{"compound": "bilayer SnSe", "method": "r2SCAN+rVV10", "remark": "this method failed a lab check: normal stiffness", "interfacial normal stiffness [GPa/nm]": 94.3}
{"compound": "bilayer MnTe2", "method": "r2SCAN+rVV10", "interfacial normal stiffness [GPa/nm]": 70.0, "interlayer sliding stiffness [GPa/nm]": 22.6, "interlayer gap measured between outermost atom centers [Å]": 3.04}